compound; space group; functional; result
Pr3Pt8Ga3; Immm, #71; a learned potential, harmonic, at constant volume, without any electrons' part, on a structure that the potential relaxed and DFT didn't; harmonic vibrational heat capacity at T = 298 K using a machine-learning force field (MLFF) 339 J/(mol K)
SnSi2As4; P-42m, #111; r2SCAN; "heat capacity Cv at 50 K 49.0 J/(mol K); heat capacity Cv at 100 K 98.0 J/(mol K); heat capacity Cv at 200 K 143.5 J/(mol K); heat capacity Cv at 298 K 158.9 J/(mol K); heat capacity Cv at 600 K 170.1 J/(mol K); heat capacity Cv at 1000 K 172.9 J/(mol K)"